Computed values

Q: What does DFT-PBEsol give for IrAg2SrF8 (P2/m)?
A: The magnetic moment per atom is 0.08 μ_B/atom.

Task: estimate the r2SCAN+D3(BJ)-ATM result for Zn2HfSiO6 (R3).
Answer: min. optical phonon freq. at Γ (imag. as negative) 72.63 cm-1, relative permittivity εr (electronic contribution, averaged over directions) 4.140, n∞ (orientational average) 2.035 and double refraction (ne − no) -0.032

Q: What does DFT-r2SCAN give for Pt4AuP (C2/c)?
A: The ε1 at 633 nm is -0.29 and the imaginary dielectric function ε2(633 nm) is 20.

Task: estimate the DFT-r2SCAN result for Au2PtLa3 (Immm).
Answer: average Bader charge of La 1.56 e, average Bader charge of Pt -1.77 e and average Bader charge of Au -1.45 e

Q: What does DFT-r2SCAN give for AlGaZnS4 (I-4) (temperature: 600 K)?
A: The a-axis lattice thermal conductivity is 5.5 W/m·K, the b-axis lattice thermal conductivity is 5.5 W/m·K and the c-axis lattice thermal conductivity is 7.0 W/m·K.

Q: What does r2SCAN+U+rVV10 give for Rb2MnBr6 (Fm-3m)?
A: The (Vxx − Vyy)/Vzz at the Br site is 0.00, the Br NQCC (absolute value) is 306 MHz and the highest NQR transition frequency for Br is 153 MHz.

Q: What does r2SCAN+rVV10 with HSE06 band edges give for Fm-3m Rb2O(111) on P63/mmc Na3P(0001), fit 2?
A: The valence band discontinuity ΔEv (positive if higher in the film) is -0.983 eV and the conduction band discontinuity ΔEc (positive if higher in the film) is 0.605 eV.

Q: What does DFT-r2SCAN give for Pd7Ca3Ge4 (C2/m)?
A: The density of states at the Fermi level is 0.46 per eV per atom.

Task: estimate the PBE0 result for the Ba_Hf–Ba_Hf center in monoclinic hafnium oxide (remark: Ba_Hf–Ba_Hf(-2) has rearranged away from the named sites).
Answer: ε(0/2−) − Ev 2.26 eV and ε(2−/4−) − Ev 2.46 eV

Task: estimate the DFT-HSE06 result for ZnCdRb2F6 (Fm-3m).
Answer: average electron effective mass 0.45 mₑ

Q: What does r2SCAN+U give for Co2SrGeO6 (Pnma)?
A: The volume per atom is 10.3 Å³/atom.

Q: What does r2SCAN+rVV10 give for LiPdH2F8 (P-1)?
A: The opposite-spin valence band edge below the VBM is 0.20 eV and the opposite-spin CBM relative to the overall CBM is 2.23 eV.

Q: What does DFT-r2SCAN give for Ti4SiC3 (R-3m)?
A: The magnetic moment per atom is 0.00 μ_B/atom.

Q: What does DFT-r2SCAN give for VCr2Mn (Immm)?
A: The max. atomic-sphere spin moment ms is 2.99 μ_B.

Task: estimate the DFT-r2SCAN result for Zn2Ni2Sr (Fddd).
Answer: volume per atom 18.0 Å³/atom

Q: What does r2SCAN with spin–orbit coupling give for SrIn2P2 (P63/mmc) (remark: The undoped crystal's own electrons and holes change the coefficient by 10 μV/K or more up to 10¹⁸ per cm³ at 900 K, and the second set's often at heavier doping and lower temperature too. Those values hang on the gap, and on giving electrons and holes the same relaxation time. r2SCAN usually makes a gap too narrow. HSE06 gives these bands a gap of 1.03 eV)?
A: The σ/τ (undoped, 600 K) is 0.00091 ×10¹⁸ per Ω m s and the σ/τ (undoped, 900 K) is 0.029 ×10¹⁸ per Ω m s.